Calculated properties

Compound & Space group & Case & Method & Remark & Result \\
\hline
C8H5N4NaO4 & P-1, no. 2 & free carriers (electrons) & r2SCAN+SOC & The electrons are so heavy that they may hop rather than move in bands, which the calculation assumes & Seebeck coefficient (1e+18 cm⁻³ doping, 300 K) -676 μV/K; Seebeck coefficient (1e+19 cm⁻³ doping, 300 K) -478 μV/K; Seebeck coefficient (1e+20 cm⁻³ doping, 300 K) -281 μV/K; Seebeck coefficient (1e+21 cm⁻³ doping, 300 K) -95 μV/K \\
Sr2Pt2Si & C2/c & - & r²SCAN & - & C44 27.6 GPa; C55 44.0 GPa; C66 37.4 GPa; C15 -8.4 GPa; C25 -0.8 GPa; C35 -14.3 GPa \\
double perovskite MgBa2TeO6 & - & substitutional manganese on the magnesium site & the study of a defect (r2SCAN, against HSE06's band edges) & - & defect formation energy at mid-gap under the most favorable growth conditions 0.29 eV \\
PtRhSrGe2 & P4/nmm, no. 129 & - & r²SCAN & - & volume-normalized absorption cross section of a small nanosphere in water (400–700 nm) 24 μm²/μm³; volume-normalized absorption cross section of a small nanosphere in water (700–1350 nm) 4.9 μm²/μm³ \\
Cr2MoSiO6 & P1 & - & r2SCAN+U & - & average on-site IFC (Cr) 289 N/m; average on-site IFC (Mo) 342 N/m; average on-site IFC (Si) 404 N/m; average on-site IFC (O) 256 N/m \\
Zn3Pd2Ca2 & C2/m, no. 12 & - & r²SCAN & - & Pd 4d PDOS per atom integrated over occupied states 9.7; centre of gravity of the occupied Pd 4d states with respect to the Fermi energy -3.23 eV; Zn 3d PDOS per atom integrated over occupied states 10; centre of gravity of the occupied Zn 3d states with respect to the Fermi energy -7.33 eV \\
Ta3LiO8 & C2/c, no. 15 & lithium-on-tantalum antisite, site (0.24, 0.09, 0.75), multiplicity 8, Wyckoff letter f & r2SCAN with HSE06 band edges & - & no. of unpaired e⁻ (charge -4) 0.00 \\
AuSrBaP & F-43m, no. 216 & free carriers (electrons) & r2SCAN+SOC & The undoped crystal's own electrons and holes change the coefficient by 10 μV/K or more up to 10¹⁹ per cm³ at 900 K, and the second set's often at heavier doping and lower temperature too. Those values hang on the gap, and on giving electrons and holes the same relaxation time. r2SCAN usually makes a gap too narrow. HSE06 gives these bands a gap of 0.91 eV & peak τ-scaled power factor σS²/τ at 300 K 20 ×10¹⁰ W/(m K² s); peak τ-scaled power factor σS²/τ at 600 K 54 ×10¹⁰ W/(m K² s); peak τ-scaled power factor σS²/τ at 900 K 91 ×10¹⁰ W/(m K² s) \\